DFT results

At the r2SCAN level, rhombohedral AlAuS₂ (R3̄m) shows a r.m.s. amplitude of thermal vibration of Au along the c-axis at T = 298 K of 0.072 angstrom, a 298 K rms displacement ⟨u_⊥c²⟩^(1/2) of gold atoms of 0.142 angstrom, a r.m.s. amplitude of thermal vibration of Al along the c-axis at T = 298 K of 0.090 angstrom, a 298 K rms displacement ⟨u_⊥c²⟩^(1/2) of aluminum atoms of 0.086 angstrom, a r.m.s. amplitude of thermal vibration of S along the c-axis at T = 298 K of 0.070 angstrom and a 298 K rms displacement ⟨u_⊥c²⟩^(1/2) of sulfur atoms of 0.087 angstrom.
At the r2SCAN level, MgPd4Sn (C2/m) shows an average Bader volume of Mg of 5.4 Å3, an average Bader volume of Pd of 18.4 Å3 and an average Bader volume of Sn of 16.9 Å3.
According to HSE06, a F substitutional on Se (FSe) in orthorhombic ordered CdTe₀.₂₅Se₀.₇₅ (Pmm2) (site 1d at 0.5 0.5 0.28) has a (+1/0) charge transition level above the VBM of 1.27 eV and a (+1/0) charge transition level below the CBM of 0.01 eV.
At the PBEsol level, rhombohedral ZnSrC₂O₆ (R3̄) shows a low-frequency dielectric constant of 12.0.
According to r2SCAN, RbC3O3N7 (Pca21) has an energy above hull (E_hull) of 703 meV per atom, a cohesive energy Ec of 4.63 eV atom⁻¹ and a crystallographic density Dx of 2.33 g cm⁻³.
At the r2SCAN shifted to the HSE06 gap level, monoclinic FeAcLaN₃ (P2₁/m) shows an index of refraction at 589 nm for light polarized 23° from the c-axis of 2.98, a refractive index along the b axis at 589 nm of 3.39 and an index of refraction at 589 nm along a principal axis tilted 32° from a of 3.56.
According to r2SCAN+rVV10, harmonic, orthorhombic ZnLa₄Te₃ (Cmmm) has a r2SCAN rms vibrational amplitude of Zn per Cartesian direction at 298 K of 0.116 angstrom.
At the r2SCAN+rVV10 level, Al(100)/Ca₂AsI(101̄4) (remark: this method failed a lab check: work of separation) shows a separation work of 0.71 J m⁻².
According to r2SCAN, trigonal Sc₂LaO₂N (P3̄m1) has a magnitude of CQ(Sc) of 5.86 MHz, a highest-frequency Sc NQR line of 1.26 MHz, a Vzz at the O nucleus of -0.23 ×10²¹ V/m², an O quadrupolar asymmetry parameter ηQ of 0.00, a magnitude of CQ(O) of 0.141 MHz and a highest-frequency O NQR line of 0.042 MHz.
At the PBEsol level, tetragonal Al₂NiB₂ (P4/mbm) shows a ΔEf of -0.20 eV atom⁻¹.
At the r2SCAN level, K4Ac3BiO8 (R-3m) shows an electron DOS effective mass of 3.8 mₑ, a NC (300 K) of 1.8e+20 cm⁻³, a CB1–CB2 separation of 0.45 eV, a mh* of 2.3 mₑ, a hole density-of-states effective mass of 8.8 mₑ and an effective density of states in the valence band at room temperature of 6.6e+20 cm⁻³.
According to the bands' velocities (r2SCAN, with PBEsol's spin-orbit correction), orthorhombic Sn₃Ir₂Rh (Pmc2₁) (spin-orbit: if heavy) has a ħω_p (r2SCAN, incl. any SOC correction) of 5.26 eV.
At the r2SCAN with spin–orbit coupling level, MnTeSe4 (P2/m) shows an anisotropy constant K of 0.56 MJ/m³, a magnetic anisotropy energy (MAE) of 0.50 meV per magnetic atom, a μ₀H_a of 5.8 T, a hardness parameter κ of 3.44, a theoretical (BH)_max of 12 kJ/m³ and a net spin magnetization of 0.24 T.
At the r2SCAN level, monoclinic BiHf₂ (C2/m) shows a Vzz at the Bi nucleus of 11.7 ×10²¹ V/m², a Bi quadrupolar asymmetry parameter ηQ of 0.75, a magnitude of CQ(Bi) of 119 MHz and a highest-frequency Bi NQR line of 18.9 MHz.
At the r2SCAN+rVV10 level, the molybdenum–strontium anti-site defect pair in triclinic SrMo₂O₁₁Se₂ (P1̄) (charge: 0) shows a total energy change on exchanging the positions of two nearby atoms of 3.37 eV.
According to r2SCAN with HSE06 band edges, a Cr substitutional on Hf (CrHf) in triclinic ordered Hf₀.₂₅Ti₀.₇₅O₂ (P1̄) has a ZPL (e⁻ capture at q = 0) of 2.12 eV, a dFC (electron capture, initial charge state 0) of 1.17 eV, an average phonon energy for electron capture in charge state 0 of 54 meV, a lower bound on the HR factor for electron capture at charge 0 of 21.6, a classical energy barrier to non-radiative electron capture by the defect in charge state 0 of 0.19 eV and an emission maximum assuming radiative electron capture by a center of charge 0 of 0.94 eV.
According to HSE06, orthorhombic VNaK₂S₄ (Pmn2₁) has a calculated bandgap energy of 2.41 eV.
According to PBEsol, orthorhombic MoTaGe₂Si₂ (Amm2) has a density of electronic states g(E) within roughly 0.4 eV on either side of the Fermi level of 0.291 states/eV per atom.
At the r2SCAN with HSE06 band edges level, an O-on-C antisite defect (OC) in orthorhombic Al₄CO₄ (Cmc2₁) shows a ZPL position for hole capture by a center of charge +1 of 2.99 eV, a relaxation energy E_rel (hole capture, initial charge +1) of 1.73 eV, a mean phonon energy of the q → q + 1 hole-capture transition with q = +1 of 67 meV, a HR factor S, lower limit (h⁺ capture, charge state +1) of 26.1, a classical activation energy for non-radiative capture of a hole by the defect with charge +1 of 0.23 eV and an emission peak energy for radiative hole capture in charge state +1 of 1.26 eV.
According to PBEsol, orthorhombic AgNa₂Cl (Cmcm) has a ΔEf of -0.81 eV atom⁻¹.
At the r2SCAN level, Ti2PdSn (P4/mmm) shows a distance between the nearest palladium and tin atoms of 2.85 angstrom and a smallest titanium–titanium separation d_min of 2.85 angstrom.
According to r2SCAN shifted to the HSE06 gap, orthorhombic ZrNd₂Se₅ (Pnma) (remark: 4f levels left out) has a calculated absorption onset relative to the band gap of 0.52 eV, an optical absorption edge at 10 μm⁻¹ (direct transitions only) of 2.51 eV, a direct-transition absorption coefficient α(589 nm) of 2.2 per μm and an ideal solar cell efficiency η (thickness L = 0.5 μm, direct absorption) of 18.7 %.
According to HSE06, SnHg2Cd2S5 (Imm2) has a crystallographic density Dx of 5.516 g cm⁻³, an average nearest-neighbour interatomic distance of 2.585 angstrom, a lattice parameter a of 4.227 angstrom, a unit-cell edge length b of 4.227 angstrom, a unit-cell parameter c of 30.50 angstrom and a Sn-site bond length averaged over the 4 nearest neighbours of 2.790 angstrom.
At the r2SCAN level, rhombohedral PbTh₂C (R3̄m) shows an unscreened Drude plasma frequency ħω_p of 4.49 eV, a smallest principal Drude plasma energy ħω_p of 2.56 eV, a lowest plasmon frequency of 13.82 eV, a percentage of solar radiation absorbed by an opaque slab of 45 %, a T_vis of a 10 nm film of 27 % and a width of the energy range where the principal components of Re ε differ in sign of 0.00 eV.